Calculated properties

r2SCAN+rVV10 with HSE06 band edges predicts that the 1L-WSi2N4/ZrC (100) interface (remark: this method failed a lab check: a barrier's change between two contacts, against spectra) has an electron barrier of 0.733 eV and a hole barrier of 1.96 eV.
r2SCAN with hybrid band edges predicts that the Ta0.6Ti0.4O2.3/1L-MoTe2 heterojunction (remark: a learned potential made the glass; this method failed its lab check) has an electron barrier of 0.236 eV and a hole barrier of 3.693 eV.
r2SCAN+rVV10 with HSE06 band edges gives In (001) (I4/mmm)/CdTe (100) (F-43m) (remark: this method failed a lab check: a barrier's change between two metals on one substrate) an electron barrier of 0.525 eV and a hole barrier of 0.766 eV. In the lab, In on CdTe shows a Schottky barrier for electrons of 0.69 eV (300 K, n-type, highest reported value).
r2SCAN+rVV10 with HSE06 band edges gives HfN (100) (Fm-3m)/BaSnF6 (10-10) (R-3) (remark: this method failed a lab check: a barrier's change between two metals on one substrate) an electron barrier of 0.210 eV and a hole barrier of 7.54 eV.
r2SCAN with HSE06 band edges gives a NiSi contact to Si (111), with La segregated at the interface (remark: this method failed its lab check) an electron barrier of 0.29 eV and a hole barrier of 0.83 eV.
r2SCAN+rVV10 with HSE06 band edges predicts that Ti3InN (100) (Pm-3m)/InN (11-20) (P6_3mc) (remark: this method failed a lab check: a barrier's change between two metals on one substrate) has an electron barrier of -0.79 eV and a hole barrier of 1.48 eV.
r2SCAN with HSE06 band edges predicts that a ScGa contact to AlN (000-1) (remark: this method failed its lab check) has an electron barrier of 2.00 eV and a hole barrier of 3.61 eV.
r2SCAN+rVV10 with HSE06 band edges predicts that C2/m CuAl(11-2) on P63/mmc WS2(0001) (remark: this method failed a lab check: a barrier's change between two metals on one substrate) has an electron barrier of 0.48 eV and a hole barrier of 1.03 eV.
r2SCAN with HSE06 band edges predicts that a MgAu contact to InAs (110) (remark: this method failed its lab check) has an electron barrier of -0.27 eV and a hole barrier of 0.52 eV.
r2SCAN+rVV10 with HSE06 band edges predicts that Pt(001) on SrHfO3(001) (orthorhombic perovskite structure) has an electron barrier of 2.67 eV.
DFT-r2SCAN gives B_Ge or B_Si substitutional defect at the PtSi(110)/Si0.5Ge0.5(111) interface (1.25×10¹⁴ atoms/cm²) (remark: the Fermi level reaches a band edge; an idealized interface; this method failed its lab check) an electron barrier of 0.67 eV and a hole barrier of -0.08 eV.
r2SCAN with HSE06 band edges predicts that an α-FeSi2 contact to Si (111), with Mg segregated at the interface (remark: this method failed its lab check) has an electron barrier of 0.54 eV and a hole barrier of 0.58 eV.
r2SCAN+rVV10 with HSE06 band edges predicts that the 1L-PtSe2/Cu (100) interface (remark: this method failed a lab check: a barrier's change between two contacts, against spectra) has an electron barrier of 0.934 eV and a hole barrier of 0.807 eV.
r2SCAN+rVV10 with HSE06 band edges predicts that Rh (110) (Fm-3m)/NaInS2 (10-14) (R-3m) (remark: this method failed a lab check: a barrier's change between two metals on one substrate) has an electron barrier of 0.58 eV and a hole barrier of 2.23 eV.
r2SCAN with HSE06 band edges predicts that a Ni2B contact to InGaAs2 (001) (remark: this method failed its lab check) has an electron barrier of 0.08 eV and a hole barrier of 0.44 eV.
r2SCAN+rVV10 with HSE06 band edges gives Ca (111) (Fm-3m)/ZnO (10-10) (P6_3mc), lattice match 4 (remark: this method failed a lab check: a barrier's change between two metals on one substrate) an electron barrier of -0.265 eV and a hole barrier of 2.79 eV.
r2SCAN+rVV10 with HSE06 band edges predicts that TaC (100) (Fm-3m)/SiC (110) (F-43m) (remark: this method failed a lab check: a barrier's change between two metals on one substrate) has an electron barrier of 0.483 eV and a hole barrier of 1.74 eV.
r2SCAN with HSE06 band edges gives an Y contact to BeTe (001) (remark: this method failed a lab check: a barrier's change between two contacts on one III–V crystal; this method failed a lab check: a barrier's change between two nitrides or other such compounds on Si or Ge) an electron barrier of 0.91 eV and a hole barrier of 1.50 eV.
DFT-r2SCAN gives NiSi2(001)/Si(001) junction with Pt replacing Ni at the interface (1.69×10¹⁴ atoms/cm²) (remark: an idealized interface; this method failed its lab check) an electron barrier of 0.18 eV and a hole barrier of 0.60 eV.
r2SCAN with HSE06 band edges predicts that a LaGe contact to SiGe (110) has an electron barrier of 0.70 eV and a hole barrier of 0.33 eV.
r2SCAN with HSE06 band edges predicts that a V3Ir contact to Cd2SeTe (110) (remark: this method failed its lab check) has an electron barrier of -0.29 eV and a hole barrier of 1.39 eV.
r2SCAN+rVV10 with HSE06 band edges gives Ta (110) bonded to Sr-terminated SrZrO3 (101) (orthorhombic perovskite structure) an electron barrier of 0.63 eV.
r2SCAN+rVV10 with HSE06 band edges predicts that LuMg (100) (Pm-3m)/SiO2 (001) (P4_12_12) (remark: this method failed a lab check: a barrier's change between two metals on one substrate) has an electron barrier of 1.93 eV and a hole barrier of 5.63 eV.
r2SCAN+rVV10 with HSE06 band edges gives Ni2In3 (01-11) (P-3m1)/AlTaO4 (010) (Pbcn) (remark: this method failed a lab check: a barrier's change between two metals on one substrate) an electron barrier of 1.14 eV and a hole barrier of 3.85 eV.